Calculated properties

Compound; Symmetry; Functional; Result
Sc₂Pd₃ZnSi₄; P4̄m2; MACE-MPA-0 (machine-learned potential); "unit-cell volume 163.2 Å³; number of formula units Z 1"
BiTeCl; P6₃mc; PBEsol; unit-cell volume (Z = 2) 196.6 Å³
Ac4InTe3; Pm-3m; r²SCAN+rVV10; "unit-cell volume 303.7 Å³; number of atoms in the cell 8"
WMo2Pt; Amm2; PET-MAD-S 1.6 (machine-learned potential); "unit-cell volume 249.0 Å³; number of atoms in the cell 16; volume per atom 15.56 Å³"
NbTi₂Si₂C₅; P3m1; MACE-MPA-0 (machine-learned potential); "unit-cell volume 123.2 Å³; number of atoms in the cell 10; volume per atom 12.32 Å³"
Na₂Ge₃O₇; Cmc2₁; r²SCAN+rVV10; "unit-cell volume 714.2 Å³; number of formula units Z 4"
ZnPd₂Cu; Fm3̄m; AM05; "unit-cell volume 212.3 Å³; number of formula units Z 4"
D022 VAl₃; -; PBE; unit-cell volume (8 atoms) 118.0 Å³
In₂HfSiO₇; Cm; SevenNet-l3i5+D3(BJ) (machine-learned potential); "unit-cell volume (Z = 2) 301.3 Å³; volume per atom 13.69 Å³"
87R-SiC; R3m; PET-OMAD-S+D3(BJ) (machine-learned potential); "unit-cell volume (hexagonal axes) 1769 Å³; number of atoms in the cell 174"
WTiC₂; R3̄m; PBEsol; unit-cell volume (hexagonal axes, 12 atoms) 120.1 Å³
AgPS3; C2/m; r²SCAN+D4; unit-cell volume (20 atoms) 468.6 Å³
MgAu₂Sn; Fm3̄m; PET-OMat-S (machine-learned potential); "unit-cell volume 320.4 Å³; number of atoms in the cell 16"
zircon (ZrSiO₄); -; PBE; unit-cell volume (Z = 4) 269.9 Å³
Sm₃Y₂Pt₂Pb; P4̄2m; r2SCAN; unit-cell volume (Z = 4) 863.7 Å³
VWN2; Imm2; MACE-MPA-0 (machine-learned potential); unit-cell volume (8 atoms) 75.17 Å³